{"formula": "WCrBa2O6", "sg": "I4/mmm", "xc": "r2SCAN+U+rVV10", "largest atomic moment [μB]": 3.01, "magnetisation [T]": 0.00, "lead of parallel spins over the best other order [meV per magnetic atom]": -24}